crystal; space group; method; result
Ni2SrAs2; I4/mmm; BEEF-vdW; "theoretical density 6.34 g/cm^3; density of states at the Fermi level 0.65 per eV per atom"
TiMnNaF6; P312; DFT-PBEsol; ΔE_f -2.80 eV/atom